manganese monoxide (space group P4₂/mmc)
functional: revPBE
remark: not the ground state
cell volume (4 atoms): 48.61 Å³

monoclinic nickel diphosphide (space group C2/c)
functional: PET-OMAD-S (machine-learned potential)
cell volume: 172.2 Å³
number of formula units Z: 4

Al₂As₂GaInSb₂ (space group Pm)
functional: HSE06
cell volume: 218.4 Å³
number of formula units Z: 1

SbN2Se2 (space group C2/m)
functional: r2SCAN+rVV10
cell volume (Z = 2): 251.5 Å³

Ca₃Fe₂Mo₂O₁₂ (space group P1)
functional: r2SCAN+U
cell volume: 224.4 Å³
number of atoms in the cell: 19

CaMgP₂Se₆ (space group P-1)
functional: r2SCAN+rVV10
cell volume (20 atoms): 474.8 Å³
volume per atom: 23.74 Å³

GeSi9 (space group R3m)
functional: PBE
cell volume (hexagonal axes): 621.6 Å³
number of formula units Z: 3

Sr2SnCl6 (space group P-62m)
functional: r2SCAN+rVV10
cell volume: 221.7 Å³
number of formula units Z: 1

HgTcF6 (space group P4/m)
functional: r2SCAN
cell volume: 143.1 Å³
number of formula units Z: 1
volume per atom: 17.89 Å³

Fe₂Mn₅Ni₃ (space group P4/mmm)
functional: r2SCAN
remark: doubtful: it relaxed to a cell whose proportions differ from the given one's by over 8%
cell volume (10 atoms): 127.1 Å³

BSc₃ (space group P-6m2)
functional: r2SCAN
cell volume (Z = 8): 609.0 Å³
volume per atom: 19.03 Å³

Co3GeSi2 (space group P6/mmm)
functional: r2SCAN
cell volume (6 atoms): 75.54 Å³

CaO₆SrTi₂ (space group Cmcm)
functional: MACE-MPA-0 (machine-learned potential)
cell volume (40 atoms): 474.9 Å³
volume per atom: 11.87 Å³

Ag₄ClO₄V (space group I-4)
functional: r2SCAN+rVV10
cell volume: 319.8 Å³
number of formula units Z: 2

BiDyRh (space group P-62m)
functional: r2SCAN
cell volume: 198.5 Å³
number of atoms in the cell: 9
volume per atom: 22.06 Å³

Al₂GaInO₆ (space group R3)
functional: PBEsol
cell volume (hexagonal axes): 291.3 Å³
number of formula units Z: 3
volume per atom: 9.711 Å³

SrCaNF (space group R3m)
functional: r2SCAN
cell volume (hexagonal axes, 12 atoms): 204.6 Å³

ClCoO₃Sr₂ (space group Pmmn)
functional: r2SCAN
cell volume: 218.0 Å³
number of atoms in the cell: 14

ordered InP₀.₅Sb₀.₅ (space group P-4m2)
functional: LDA
cell volume: 116.8 Å³
number of atoms in the cell: 4
volume per atom: 29.20 Å³

Ge2Se3S (space group P2)
functional: r2SCAN
cell volume: 478.3 Å³
number of formula units Z: 3

Al₄S₃SeTe₂ (space group Cm)
functional: r2SCAN
cell volume: 529.3 Å³
number of formula units Z: 2

strontium orthostannate (space group Cmce)
functional: r2SCAN
cell volume: 418.5 Å³
number of atoms in the cell: 28

fluorite cadmium(II) fluoride
functional: r2SCAN+rVV10
cell volume: 154.4 Å³
number of formula units Z: 4

Y5Ge4 (space group Pnma)
functional: PBEsol
cell volume (Z = 4): 839.9 Å³